DFT results

Within r²SCAN+rVV10, CsInSnBr6 [P312] is found to have a nearest-neighbour In–Br distance of 2.69 Å, a nearest-neighbour Sn–Br distance of 2.97 Å and a nearest-neighbour Cs–Br distance of 3.56 Å.
Within r2SCAN meta-GGA, Er2Ti2O7 [Fd-3m] is found to have a nearest-neighbour Ti–O distance of 1.95 Å and a nearest-neighbour Er–O distance of 2.17 Å.